Simulation summary

formula  symmetry  method  result
tungsten (W)  -  revPBE+D3  volume of the unit cell (2 atoms) 31.24 Å³
Li3SbTe4  Amm2  GGA-PBE  volume of the unit cell 414.3 Å³; number of formula units Z 2; volume per atom 25.89 Å³
Ni2FeS3  Imm2  r²SCAN  volume of the unit cell 199.3 Å³; number of atoms in the cell 12
MnP-type platinum monogermanide  Pnma  GGA-PBEsol  volume of the unit cell (Z = 4) 129.3 Å³
Rh3Pb2S2  R-3m  SevenNet-0 (machine-learned potential)  volume of the unit cell (hexagonal axes) 412.8 Å³; number of formula units Z 3
Y12Co5Ge  Immm  r²SCAN  volume of the unit cell (Z = 2) 875.9 Å³; volume per atom 24.33 Å³
ZnHf2Zr3Ta2O16  P2_1  r²SCAN  volume of the unit cell 520.3 Å³; number of formula units Z 2
HgGe(PO4)2  C2/m  HSE  volume of the unit cell 310.6 Å³; number of formula units Z 2; volume per atom 12.94 Å³
Ti3GeO8  Amm2  r2SCANh  volume of the unit cell (24 atoms) 241.4 Å³
BaSrNi2Zn2Ge4  C222  LDA  volume of the unit cell 367.7 Å³; number of formula units Z 2; volume per atom 18.38 Å³
Ti4AuInC2  P-6m2  GGA-PBEsol  volume of the unit cell 112.6 Å³; number of atoms in the cell 8
GeSi7  R3  GGA-PBEsol  volume of the unit cell (hexagonal axes) 438.9 Å³; number of formula units Z 3
triclinic ruthenium tetraphosphide  -  HSE  volume of the unit cell (15 atoms) 230.6 Å³
K3PdH5  P4/mbm  GGA-PBE  volume of the unit cell 324.5 Å³; number of atoms in the cell 18
BaPbZr2O6  Pmm2  GGA-PBE  volume of the unit cell (Z = 1) 151.2 Å³
KInBr2  P-3m1  GGA-PBEsol  volume of the unit cell (Z = 1) 139.4 Å³